Simulation summary

Q: What does r2SCAN give for Ca2MgZn3 [R-3m]?
A: The cell volume (hexagonal axes) is 387.0 Å³, the number of formula units Z is 3 and the volume per atom is 21.50 Å³.

Q: What does HSE06 give for Li2CdSiTe2Se2 [C2]?
A: The cell volume V (Z = 2) is 431.4 Å³.

Task: estimate the PET-OMat-S (machine-learned potential) result for In5GaP6 [P3m1].
Answer: volume of the conventional unit cell 306.3 Å³, number of atoms in the cell 12 and volume per atom 25.52 Å³

Task: estimate the HSE06 result for CuAlCl4 [I-4].
Answer: conventional cell volume 333.7 Å³, number of atoms in the cell 12 and volume per atom 27.81 Å³

Q: What does r2SCAN give for La2AuSi [Amm2]?
A: The unit cell volume is 218.7 Å³ and the number of atoms in the cell is 8.

Q: What does LDA give for ordered Si0.1Ge0.9 [Imm2]?
A: The unit cell volume is 450.2 Å³ and the number of atoms in the cell is 20.

Task: estimate the r2SCAN+rVV10 result for Rb3Ga4AsBr12 [I23].
Answer: cell volume (Z = 2) 1278 Å³

Q: What does r2SCAN+D3(BJ) give for BeZnI2Br2 [C2]?
A: The volume of the conventional unit cell is 396.4 Å³ and the number of atoms in the cell is 12.

Task: estimate the r2SCAN+rVV10 result for NaBiSeS [C2/m].
Answer: conventional cell volume 401.6 Å³, number of formula units Z 4 and volume per atom 25.10 Å³

Task: estimate the r2SCAN+rVV10 result for Cd4Se3S [Pmm2].
Answer: cell volume 220.1 Å³, number of formula units Z 1 and volume per atom 27.51 Å³

Q: What does optPBE-vdW give for Pd2AuIn [P4/mmm]?
A: The unit cell volume (Z = 1) is 69.38 Å³.

Q: What does SevenNet-0 (machine-learned potential) give for Mg4ZnNi3O8 [P-6m2]?
A: The cell volume is 183.3 Å³ and the number of atoms in the cell is 16.

Task: estimate the PBEsol result for TiWCu [P4/nmm].
Answer: cell volume (6 atoms) 85.88 Å³

Q: What does r2SCAN give for Ta2W3Ru4 [P-3m1]?
A: The unit cell volume is 139.9 Å³, the number of atoms in the cell is 9 and the volume per atom is 15.54 Å³.

Q: What does r2SCAN+U give for Ba4YPu3O12 [P-1]?
A: The volume of the unit cell (Z = 1) is 333.2 Å³.

Task: estimate the PBEsol result for Ni2AuAg [P2/m].
Answer: unit cell volume (4 atoms) 55.01 Å³ and volume per atom 13.75 Å³

Task: estimate the PET-OMat-S+D3(BJ) (machine-learned potential) result for ordered Hf0.5Ti0.5O2 [P2/c].
Answer: cell volume V 125.6 Å³ and number of atoms in the cell 12

Q: What does PBEsol give for CuInCl4 [I-4]?
A: The conventional cell volume (Z = 2) is 326.0 Å³ and the volume per atom is 27.17 Å³.

Q: What does HSE06+D3 give for SrAg2SnSe4 [I222]?
A: The cell volume is 406.9 Å³, the number of formula units Z is 2 and the volume per atom is 25.43 Å³.

Q: What does PBEsol give for Cd7Sn [P4/mmm]?
A: The unit cell volume (8 atoms) is 174.1 Å³.

Task: estimate the optB88-vdW result for Pb7S2Se2Te3 [C2/m].
Answer: cell volume V 909.2 Å³, number of atoms in the cell 28 and volume per atom 32.47 Å³

Task: estimate the HSE06 result for Ti2SiCrC4 [P3m1].
Answer: unit cell volume (Z = 1) 94.49 Å³

Task: estimate the PET-MAD-S 1.6 (machine-learned potential) result for rh-diindium trioxide.
Answer: cell volume (hexagonal axes, Z = 6) 382.1 Å³

Task: estimate the r2SCAN+rVV10 result for Zr2Nb2CN3 [P4mm].
Answer: unit cell volume 91.97 Å³, number of atoms in the cell 8 and volume per atom 11.50 Å³